Computed values

Q: What does SevenNet-0 (machine-learned potential) give for CuHfZn<sub>6</sub> (No. 123) (remark: doubtful: it relaxed to a cell whose proportions differ from the given one's by over 8%)?
A: The lowest zone-centre optic mode frequency (negative when imaginary) is 66.16 cm⁻¹.